Simulation summary

cubic ordered In0.25Ga0.75As in P-43m | r2SCAN meta-GGA | volume of the conventional unit cell 193.0 Å³ | number of atoms in the cell 8 | volume per atom 24.12 Å³
monoclinic Sr3MoO6 in C2/m | HSE06 hybrid DFT | unit cell volume 295.7 Å³ | number of formula units Z 2
orthorhombic CoAu4Cu3 in Pmmm | DFT (PBEsol) | unit cell volume 113.2 Å³ | number of formula units Z 1 | volume per atom 14.15 Å³
trigonal ZrMoTe2S2 in P-3m1 | rev-vdW-DF2 | conventional cell volume (Z = 2) 286.3 Å³
AgInSe2 in R-3m | DFT (PBEsol) | volume of the unit cell (hexagonal axes) 259.4 Å³ | number of atoms in the cell 12
rocksalt GaAs | DFT (PBEsol) | unit cell volume 149.3 Å³ | number of formula units Z 4
monoclinic ordered Hg0.8Cd0.2O in C2 | HSE06+D3 | unit cell volume (20 atoms) 314.6 Å³
triclinic ordered BeAs0.5P3.5 in P1 | PET-OMAD-S (machine-learned potential) | cell volume V 169.6 Å³ | number of atoms in the cell 10
tetragonal ordered Hf0.5Ti0.5Te2 in P-4m2 | DFT (PBEsol) | unit-cell volume (6 atoms) 165.7 Å³
BC8 Si | GFN1-xTB (tight binding) | unit-cell volume 322.7 Å³ | number of atoms in the cell 16 | volume per atom 20.17 Å³
Ca2ZrO4 in Pbam | r2SCAN meta-GGA | volume of the conventional unit cell 185.2 Å³ | number of formula units Z 2 | volume per atom 13.23 Å³
LaPd2Ga in P63/mmc | MACE-MPA-0 (machine-learned potential) | cell volume 168.6 Å³ | number of atoms in the cell 8 | volume per atom 21.07 Å³
triclinic BiNbF10 in P-1 | r2SCAN+rVV10 | cell volume (Z = 2) 353.8 Å³
CuZn(SeO3)2 in P21/c | r2SCAN meta-GGA | unit-cell volume 233.8 Å³ | number of atoms in the cell 20 | volume per atom 11.69 Å³
A15 V3Ga | PET-MAD-S 1.6 (machine-learned potential) | conventional cell volume (8 atoms) 108.0 Å³
Lu2Zr2O7 pyrochlore | r2SCAN meta-GGA | conventional cell volume 1124 Å³ | number of formula units Z 8 | volume per atom 12.77 Å³
tetragonal WCo2Cu in I4/mmm | HSE06 hybrid DFT | unit cell volume (Z = 2) 92.42 Å³
monoclinic C7H4Br2Se in P2_1/m | r2SCAN+D3(BJ)-ATM | unit cell volume 404.2 Å³ | number of atoms in the cell 28
rhombohedral Sc2Mn3Al in R-3m | PET-OMat-S (machine-learned potential) | cell volume V (hexagonal axes) 267.3 Å³ | number of atoms in the cell 18
tetragonal TiNb2CN2 in I4mm | DFT (PBE) | volume of the conventional unit cell (Z = 2) 127.4 Å³ | volume per atom 10.62 Å³
Mg6ZnS7 in R-3m | DFT (PBEsol) | volume of the conventional unit cell (hexagonal axes, 42 atoms) 719.8 Å³
orthorhombic Lu3AlO6 in Cmc2_1 | DFT (PBEsol) | unit-cell volume 489.3 Å³ | number of atoms in the cell 40
tetragonal RhCo2Al3 in P4/mmm | MACE-MPA-0 (machine-learned potential) | cell volume V (Z = 1) 73.52 Å³
tetragonal GaInB2As4 in P4/mmm | r2SCAN meta-GGA | volume of the unit cell 139.5 Å³ | number of formula units Z 1